DFT results

- Ta2Ni3Ru3 (Pmmm): r2SCAN (remark: the magnetic order is undecided) magnetic moment 0.1 μB per atom
- Ti2InC (P63/mmc), -2.25% uniaxial strain parallel to [0001]: PBEsol lowest optical phonon at the zone centre (negative if imaginary) 72.29 cm⁻¹
- In4O4I3Br (Cm): r²SCAN+D3(BJ) lowest optical phonon at the zone centre (negative if imaginary) -53.84 cm⁻¹
- Sc2Hf2Co3 (R-3m): r2SCAN magnetic moment 0.0 μB per atom
- Cs2USb2S6 (C2/m): r²SCAN+rVV10 mean Bader basin volume (Cs) 39.0 Å³, mean Bader basin volume (U) 17.9 Å³, mean Bader basin volume (Sb) 32.5 Å³, mean Bader basin volume (S) 34.3 Å³
- Cu4In3Bi (Pmm2): PBEsol bulk modulus 84 GPa
- Sc3MgCu2 (P4/mmm): r2SCAN reflectance (450 nm) 39 %, reflectance (550 nm) 55 %, reflectance (633 nm) 57 %, reflectance (650 nm) 57 %
- Tl5Pu3O12 (P-62m): r2SCAN nearest neighbours (Pu–O) 1.86 Å, nearest neighbours (Tl–O) 2.83 Å
- Y4IrGa3 (Pmm2): r2SCAN elastic constant (C44) 40.9 GPa, elastic constant (C55) 28.8 GPa, elastic constant (C66) 61.7 GPa
- IrB (Cmcm): PBEsol with spin–orbit coupling plasma energy 3.4 eV, root mean square Fermi speed 0.66 ×10⁶ m/s, states of both spins at Fermi level 0.11 per eV per atom, electron phonon coupling lambda 0.15, transport electron phonon coupling 0.14, phonon energy below which half of the transport coupling lies 13 meV
- NaZn(OH)3 (P42bc): r2SCAN electrons per atom (filled shells, Zn 3d) 9.9, band centre from the valence band top (filled shells, Zn 3d) -3.62 eV, electrons per atom (filled shells, O 2p) 5.2, band centre from the valence band top (filled shells, O 2p) -2.32 eV, electrons per atom (filled shells, H 1s) 0.3, band centre from the valence band top (filled shells, H 1s) -5.23 eV
- C6H5Cl3KNO5Ru (P-1): r²SCAN+rVV10 hole mass (at 22° from [11−1]) 9.8 m_e, hole mass (at 6° from [011]) 37 m_e, hole mass (at 14° from [1−11]) 38 m_e